Formula, Symmetry, Method, Remark, Result
Ru5Al, No. 187, OFR2, -, unit cell volume 80.83 Å³; number of atoms in the cell 6
La2Ni4Zn3Ge3, No. 191, PBEsol, -, unit cell volume (12 atoms) 192.3 Å³
GeBiSe3, No. 148, LDA, -, "unit cell volume (hexagonal axes, 30 atoms) 776.4 Å³; volume per atom 25.88 Å³"
LaLuCN2O2, No. 156, mBEEF, -, unit cell volume 104.0 Å³; number of atoms in the cell 7
Co2GaGe2, No. 164, r²SCAN, -, unit cell volume (Z = 1) 67.10 Å³
cubic barium difluoride, No. 225, HSE06, -, unit cell volume 239.2 Å³; number of formula units Z 4
ScAl7N8, No. 156, PET-OMAD-S (machine-learned potential), -, unit cell volume 174.5 Å³; number of formula units Z 1
Ti4AuIn3, No. 123, r²SCAN, -, unit cell volume 147.1 Å³; number of atoms in the cell 8
Sr2Cu2PuS5, No. 12, r²SCAN, -, unit cell volume 433.6 Å³; number of atoms in the cell 20
FeV2O4, Fd-3m, HSE06+D3, D3 may have made this false, unit cell volume 590.8 Å³; number of formula units Z 8; volume per atom 10.55 Å³
CaSn2Ge2, No. 164, PBEsol, -, unit cell volume 127.1 Å³; number of atoms in the cell 5
Sc3Ti3Al2Ge2, No. 25, PBE, -, unit cell volume 183.8 Å³; number of formula units Z 1